{"compound": "monoclinic K2Rh2S3Se", "space_group": "No. 8", "method": "DFT-PBEsol", "longitudinal wave velocity of the polycrystalline aggregate [km s⁻¹]": 4.958, "transverse sound velocity vt of the polycrystalline aggregate [km s⁻¹]": 2.747, "Debye temperature from elastic constants [K]": 333.4}